MnP-type NiSi, +1% biaxial strain in the (100) plane / rSCAN (remark: doubtful) / mean density of states in a window of roughly ±0.2 eV centred on EF: 0.243 states/eV per atom
IrPtGe2Si2 (R-3m, #166), on the lattice of IrNiGe2Si2 / r2SCAN-L / mean density of states in a window of roughly ±0.2 eV centred on EF: 0.199 states/eV per atom
Nb3Al8(1 0 0) slab (C2/m, #12), 4.6 Å film / vdW-DF2 / mean density of states in a window of roughly ±0.2 eV centred on EF: 0.483 states/eV per atom
CaYO4(0 1 0) slab (Cm, #8), 5.6 Å film / r2SCAN meta-GGA / mean density of states in a window of roughly ±0.2 eV centred on EF: 0.683 states/eV per atom
Nb2Ga (I4/mmm, #139) / TPSS / mean density of states in a window of roughly ±0.2 eV centred on EF: 0.977 states/eV per atom / mean Fermi speed: 2.757 10⁵ m/s
MoRh2 (Cmcm, #63), on the lattice of MoPd2 / optB88-vdW / mean density of states in a window of roughly ±0.2 eV centred on EF: 1.050 states/eV per atom
SrLaIr4 (F-43m, #216) / HSE06 hybrid DFT / mean density of states in a window of roughly ±0.2 eV centred on EF: 0.767 states/eV per atom
Rh (Cmcm) / DFT (PBEsol) / mean density of states in a window of roughly ±0.2 eV centred on EF: 1.639 states/eV per atom / energy relative to the face-centred cubic (fcc) structure: 106.8 meV atom⁻¹
YFeAl2 (Cmcm) / DFT (PBEsol) / mean density of states in a window of roughly ±0.2 eV centred on EF: 0.981 states/eV per atom / degree of spin polarisation around EF: -22.12 % / G_Hill: 40.31 GPa / E_VRH: 104.9 GPa / maximum local spin moment: 0.847 μ_B / Poisson's ratio (Hill): 0.301
Mn2S3 (R-3c), -1.5% biaxial strain in the (0001) plane / v2-sregTM / mean density of states in a window of roughly ±0.2 eV centred on EF: 0.459 states/eV per atom / maximum local spin moment: 2.262 μ_B
Cs2CuTe2 (C2/m, #12) / vdW-DF / mean density of states in a window of roughly ±0.2 eV centred on EF: 0.443 states/eV per atom
Cs3In3P2 (R-3m, #166), on the lattice of Cs3Ag3P2 / r2SCAN meta-GGA / mean density of states in a window of roughly ±0.2 eV centred on EF: 0.888 states/eV per atom